PBEsol run on Rb3KS2 (P-4m2) finished: heat of formation = -1.04 eV/atom